When Rb (space group Im-3m) is calculated with HSE06, the volume of the conventional unit cell is 187.9 Å³ and the number of atoms in the cell is 2.